DFT results

Mn5Si3-type Si3Y5 was studied in r2SCAN, where its product of λ and the phonons' mean square energy in r2SCAN, with any correction for spin-orbit coupling equals 106 meV² and its logarithmic mean energy of the phonons that couple equals 13.3 meV.